{"formula": "CdZn3O4", "sg": "P3m1", "case": "temp. 300 K", "xc": "DFT-r2SCAN", "frequency below which heat is carried (50%) [cm-1]": 76, "frequency below which heat is carried (90%) [cm-1]": 166}
{"formula": "InTe2Se", "sg": "P2_1/m", "case": "temp. 300 K", "xc": "r²SCAN+rVV10", "frequency below which heat is carried (50%) [cm-1]": 52, "frequency below which heat is carried (90%) [cm-1]": 103}
{"formula": "Rh2(SeO3)3", "sg": "P6_3/m", "case": "temp. 300 K", "xc": "DFT-r2SCAN", "frequency below which heat is carried (50%) [cm-1]": 42, "frequency below which heat is carried (90%) [cm-1]": 94}
{"formula": "Al5P3S3", "sg": "Pmm2", "case": "at 600 K", "xc": "DFT-r2SCAN", "frequency below which heat is carried (50%) [cm-1]": 74, "frequency below which heat is carried (90%) [cm-1]": 190}
{"formula": "Mg2VSbO6", "sg": "R3", "case": "temp. 600 K", "xc": "DFT-r2SCAN", "frequency below which heat is carried (50%) [cm-1]": 87, "frequency below which heat is carried (90%) [cm-1]": 225}
{"formula": "Ba3Fe2PtO9", "sg": "P63mc", "case": "at 300 K", "xc": "r²SCAN+U", "frequency below which heat is carried (50%) [cm-1]": 56, "frequency below which heat is carried (90%) [cm-1]": 180}
{"formula": "Mn2PtSe6", "sg": "C2/m", "case": "at 600 K", "xc": "r²SCAN+rVV10", "frequency below which heat is carried (50%) [cm-1]": 51, "frequency below which heat is carried (90%) [cm-1]": 103}
{"formula": "NiIrF6", "sg": "R-3", "case": "temp. 300 K", "xc": "r²SCAN+U", "frequency below which heat is carried (50%) [cm-1]": 60, "frequency below which heat is carried (90%) [cm-1]": 167}
{"formula": "Cr2F5", "sg": "C2/c", "case": "temp. 300 K", "xc": "r²SCAN+U", "frequency below which heat is carried (50%) [cm-1]": 78, "frequency below which heat is carried (90%) [cm-1]": 383}
{"formula": "Y2Co(SO4)2(TeO3)2", "sg": "P-1", "case": "temp. 300 K", "xc": "r²SCAN+U", "frequency below which heat is carried (50%) [cm-1]": 42}
{"formula": "Lu2WO6", "sg": "P2/c", "case": "temp. 300 K", "xc": "DFT-r2SCAN", "frequency below which heat is carried (50%) [cm-1]": 51, "frequency below which heat is carried (90%) [cm-1]": 129}
{"formula": "Sr2ZnBiAs", "sg": "P2_1/m", "case": "temp. 300 K", "xc": "r²SCAN+rVV10", "frequency below which heat is carried (50%) [cm-1]": 30, "frequency below which heat is carried (90%) [cm-1]": 81}
{"formula": "L12 Ni3Si", "case": "temp. 300 K", "xc": "DFT-r2SCAN", "frequency below which heat is carried (50%) [cm-1]": 109, "frequency below which heat is carried (90%) [cm-1]": 235}
{"formula": "CoMnWO6", "sg": "P-31c", "case": "temp. 600 K", "xc": "r²SCAN+U", "frequency below which heat is carried (50%) [cm-1]": 59, "frequency below which heat is carried (90%) [cm-1]": 247}
{"formula": "TaOF3", "sg": "Cmcm", "case": "temp. 600 K", "xc": "r²SCAN+rVV10", "frequency below which heat is carried (50%) [cm-1]": 86, "frequency below which heat is carried (90%) [cm-1]": 775}
{"formula": "ScGe", "sg": "Cmcm", "case": "temp. 300 K", "xc": "DFT-r2SCAN", "frequency below which heat is carried (50%) [cm-1]": 96, "frequency below which heat is carried (90%) [cm-1]": 184}
{"formula": "Y3RuO7", "sg": "Amm2", "case": "temp. 300 K", "xc": "DFT-r2SCAN", "frequency below which heat is carried (50%) [cm-1]": 62, "frequency below which heat is carried (90%) [cm-1]": 279}
{"formula": "pyrochlore Tb2Sn2O7", "case": "temp. 300 K", "xc": "DFT-r2SCAN", "frequency below which heat is carried (50%) [cm-1]": 48, "frequency below which heat is carried (90%) [cm-1]": 207}
{"formula": "NaBa3TaO6", "sg": "R-3c", "case": "temp. 300 K", "xc": "DFT-r2SCAN", "frequency below which heat is carried (50%) [cm-1]": 45, "frequency below which heat is carried (90%) [cm-1]": 133}
{"formula": "Fe2MoO4", "sg": "C2/m", "case": "temp. 600 K", "xc": "r²SCAN+U", "frequency below which heat is carried (50%) [cm-1]": 74, "frequency below which heat is carried (90%) [cm-1]": 159}
{"formula": "MgZnSe2", "sg": "Pmn2_1", "case": "temp. 600 K", "xc": "r²SCAN+rVV10", "frequency below which heat is carried (50%) [cm-1]": 42, "frequency below which heat is carried (90%) [cm-1]": 95}